First-principles data

| crystal | symmetry | system | functional | remark | result |
|---|---|---|---|---|---|
| Ga5 Mg5 Pt2 | C2/m | - | r2SCAN | - | energy above hull 63 meV/atom; cohesive energy 3.29 eV/atom; states at Fermi level 0.27 per eV per atom; unenhanced Sommerfeld coefficient 7.7 mJ/(mol K²); density 6.59 g/cm³; formation energy with spin-orbit coupling -0.442 eV/atom |
| Pd5 Ta1 | C2/m | - | r2SCAN | - | energy above hull 66 meV/atom; cohesive energy 5.08 eV/atom; states at Fermi level 0.67 per eV per atom; unenhanced Sommerfeld coefficient 9.42 mJ/(mol K²); density 13.05 g/cm³; formation energy with spin-orbit coupling -0.334 eV/atom |
| CuAl5Se8 | C2 | - | r2SCAN | - | vibrational entropy (50 K) 53 J/(mol K); vibrational entropy (100 K) 154 J/(mol K); vibrational entropy (200 K) 322 J/(mol K); vibrational entropy (298 K) 442 J/(mol K); vibrational entropy (600 K) 673 J/(mol K); vibrational entropy (1000 K) 848 J/(mol K) |
| LuFeB4 | Pbam | - | r2SCAN | - | energy above hull 0.0 meV/atom; cohesive energy 6.25 eV/atom; states at Fermi level 0.19 per eV per atom; unenhanced Sommerfeld coefficient 2.64 mJ/(mol K²); density 8.31 g/cm³ |
| LiNi2 | Imma | - | PBEsol+DMFT | - | electronic heat capacity coefficient γ 32.13 mJ/(mol K²) |
| Hf3WC4 | Pm-3m | - | PET-OMAD-S (machine-learned potential) | - | lowest optical phonon at the zone centre (negative if imaginary) 129.1 cm⁻¹; mean linear thermal expansion coefficient at 300 K 6.889 10⁻⁶/K; mean Grüneisen parameter at 300 K 1.963; heat capacity at constant pressure at 300 K 152.80 J/(mol K); entropy at 298.15 K 167.68 J/(mol K) |
| Cu1 La2 Zn16 | R3m | - | r2SCAN | - | energy above hull 18 meV/atom; cohesive energy 2.14 eV/atom; states at Fermi level 0.31 per eV per atom; unenhanced Sommerfeld coefficient 13.7 mJ/(mol K²); density 7.51 g/cm³ |
| ordered ZrTa₁.₅Nb₀.₅N | P4mm | -1.6% biaxial strain in the (001) plane | PBEsol+DMFT | - | electronic heat capacity coefficient γ 5.564 mJ/(mol K²) |
| Er2 I2 S1 | R3̄m | - | r²SCAN+rVV10, harmonic, at constant volume | - | harmonic heat capacity at 298 K by r2SCAN 118.5 J/(mol K) |
| amorphous Al₀.₅₄Y₀.₃₂Sr₀.₁₄O₁.₁₈₇N₀.₁₆₂ | - | - | r²SCAN+rVV10 | a learned potential made the glass | vibrational entropy at 300 K 2.15 k_B per atom; zero-point energy 75.4 meV/atom |
| Ba2 O12 Os3 Rb1 | R3̄m | - | r2SCAN | - | energy above hull 28 meV/atom; cohesive energy 5.23 eV/atom; states at Fermi level 0.10 per eV per atom; unenhanced Sommerfeld coefficient 4.3 mJ/(mol K²); density 7.20 g/cm³; formation energy with spin-orbit coupling -1.720 eV/atom |
| copper(II) tantalate (CuTa₂O₆) | P2₁/c | element: Cu | a learned potential, harmonic, at constant volume, without any electrons' part, on a structure that the potential relaxed and DFT didn't | - | harmonic heat capacity at 298 K by a learned potential 170.1 J/(mol K) |
| Hf1 Y5 | Cmmm | - | r2SCAN | - | energy above hull 162 meV/atom; cohesive energy 4.33 eV/atom; states at Fermi level 1.18 per eV per atom; unenhanced Sommerfeld coefficient 16.68 mJ/(mol K²); density 5.57 g/cm³; formation energy with spin-orbit coupling 0.160 eV/atom |
| In2 La5 Te2 | Cmce | - | r²SCAN+rVV10 | - | energy above hull 16 meV/atom; cohesive energy 4.62 eV/atom; states at Fermi level 0.72 per eV per atom; unenhanced Sommerfeld coefficient 15.30 mJ/(mol K²); density 6.56 g/cm³; formation energy with spin-orbit coupling -1.123 eV/atom |
| Cl12 Cs5 V2 | P1̄ | - | r²SCAN+U+rVV10 | - | energy above hull 108 meV/atom; states at Fermi level 0.33 per eV per atom; unenhanced Sommerfeld coefficient 14.8 mJ/(mol K²); density 2.83 g/cm³ |
| Au6 Cu1 Ga2 | C2/m | - | r2SCAN | - | energy above hull 40 meV/atom; cohesive energy 3.42 eV/atom; states at Fermi level 0.29 per eV per atom; unenhanced Sommerfeld coefficient 6.12 mJ/(mol K²); density 15.33 g/cm³; formation energy with spin-orbit coupling -0.083 eV/atom |
| ordered Ge₀.₅Si₀.₅O₂ | Cmmm | - | PET-OMAD-S (machine-learned potential) | - | lowest optical phonon at the zone centre (negative if imaginary) 161.9 cm⁻¹; mean linear thermal expansion coefficient at 300 K 5.168 10⁻⁶/K; mean Grüneisen parameter at 300 K 1.276; heat capacity at constant pressure at 300 K 47.88 J/(mol K); entropy at 298.15 K 34.38 J/(mol K) |
| Na2CuP2O7 | C2/c | - | r2SCAN | - | isochoric heat capacity (50 K) 35 J/(mol K); isochoric heat capacity (100 K) 91 J/(mol K); isochoric heat capacity (200 K) 163 J/(mol K); isochoric heat capacity (298 K) 204 J/(mol K); isochoric heat capacity (600 K) 262 J/(mol K); isochoric heat capacity (1000 K) 284 J/(mol K) |
| Dy5 Mg24 | I4̄3m | - | r2SCAN | - | energy above hull 8 meV/atom; states at Fermi level 0.61 per eV per atom; unenhanced Sommerfeld coefficient 41.8 mJ/(mol K²); density 3.28 g/cm³ |
| Cu2 Ge1 Pt5 | Pbam | - | r2SCAN | - | energy above hull 11 meV/atom; cohesive energy 5.26 eV/atom; states at Fermi level 0.65 per eV per atom; unenhanced Sommerfeld coefficient 12.32 mJ/(mol K²); density 17.07 g/cm³; formation energy with spin-orbit coupling -0.228 eV/atom |
| amorphous Co₇₉P₂₁ | - | - | r2SCAN | a learned potential made the glass | vibrational entropy at 300 K 3.39 k_B per atom; zero-point energy 40.6 meV/atom |
| Sr2Pd4Zn3Sn | P-4m2 | - | r2SCAN | - | energy above hull 72 meV/atom; cohesive energy 3.38 eV/atom; states at Fermi level 0.40 per eV per atom; unenhanced Sommerfeld coefficient 9.4 mJ/(mol K²); density 7.43 g/cm³; formation energy with spin-orbit coupling -0.609 eV/atom |
| Al12 Th1 | I4/mmm | - | r²SCAN, harmonic | - | ratio of the lowest phonon gap's upper edge to its lower (1 if there is no gap) by r2SCAN 1.18; zero-point energy by r2SCAN 40.6 meV per atom; vibrational entropy at 298 K by r2SCAN 361 J/(mol K) |
| Au2 In1 Tb2 | P4/mbm | - | r2SCAN | 4f levels left out | energy above hull 0.0 meV/atom; states at Fermi level 0.64 per eV per atom; unenhanced Sommerfeld coefficient 7.55 mJ/(mol K²); density 11.72 g/cm³; formation energy with spin-orbit coupling -0.936 eV/atom |